r²SCAN gives tetragonal Ti₅Ru₄Al(110) (space group P4/mmm) (6.5 Å thin film) a surface energy σ of 2.48 J/m2.
r²SCAN+U predicts that monoclinic Ca₂TiNbO₆ (space group P2₁/m) has a net spin moment of 0.00 Bohr magnetons per atom.
r²SCAN predicts that orthorhombic RhCu₃Al₆ (space group Pnnm) has a N(EF) of 0.22 per eV per atom.
HSE06 + spin-orbit coupling gives mobile holes (h⁺) in orthorhombic Sc₃TaO₇ (space group C222₁) a (PF/τ)_max (300 K) of 13 ×10¹⁰ W/(m K² s), a (PF/τ)_max (600 K) of 19 ×10¹⁰ W/(m K² s) and a (PF/τ)_max (900 K) of 22 ×10¹⁰ W/(m K² s).
r²SCAN gives orthorhombic SrP₆N₁₂H₄ (space group Fmm2) a CBM effective mass of 0.89 m0.
r²SCAN gives orthorhombic CoPt (space group Pmma) a L* value of 85, a CIE 1976 a* coordinate of 0.00, a b* value of 3 and a chroma C* of 3.
r²SCAN predicts that Ba2Co12Si7 (space group P-6) has a ρλ product along the least favorable axis of 39.3 ×10⁻¹⁶ Ω m² and a spin polarization of the current of 51 %.
r²SCAN predicts that CaScIrO6 (space group P-31c) has a magnetic ordering temperature in the mean-field approximation of 182 K, a Curie–Weiss temperature of 182 K and a bandwidth of the spin-wave dispersion of 68 meV.
r²SCAN predicts that rhombohedral Ag₂Ga₃Al₆ (space group R3̄m) has an interband ε2 at 0.5 eV of 175, an interband ε2 at 0.75 eV of 140, an interband ε2 at 1 eV of 102, an interband ε2 at 1.25 eV of 71, an interband ε2 at 1.5 eV of 58 and an interband ε2 at 2 eV of 22.
r²SCAN+rVV10 predicts that Pm-3m YPt3(100) on Fm-3m NaI(100) has a shortest interfacial contact distance of 2.81 Å.
r²SCAN predicts that rhombohedral Sr₂Ni₂Zn₁₅ (space group R3̄m) has a 4d-projected local density of states at the Fermi level per eV per strontium atom of 0.67, a 3d-projected local density of states at the Fermi level per eV per nickel atom of 0.57 and a 3d-projected local density of states at the Fermi level per eV per zinc atom of 0.007.
AM05 predicts that trigonal CsPbInCl₆ (space group P312) (under uniaxial strain of -2.4% in the [112̄0] direction) has a strain energy per atom of 0.775 meV/atom and a uniaxial normal stress (compression negative) of -0.253 GPa.
HSEsol gives hexagonal Ba₁₄RhAg₁₃Sb₁₃H (space group P6̄) a calculated band-gap energy of 0.42 eV.
r²SCAN gives tetragonal YbNi₂Ge₂ (space group I4/mmm) (under uniaxial strain of -1.5% in the [001] direction) a length of lattice vector a of 4.036 Å, a lattice parameter c of 9.684 Å, a ρ of 9.174 g/cm^3, an average nearest-neighbor distance of 2.485 Å, a minimum first-shell distance around Ni of 2.326 Å and a maximum distance from Ni to its first-shell neighbors of 2.326 Å. Experimentally, unstrained YbNi2Ge2 (CeAl2Ga2 type, I4/mmm) has a = 4.001, c = 9.733 Å.
HSE06 gives Y4Sc (space group I4/m) a calculated band-gap energy of 0.00 eV.
r²SCAN predicts that monoclinic La₃Co₂Zn₄ (space group C2/m) has a highest spin moment in any atom-centred sphere of 1.57 μB.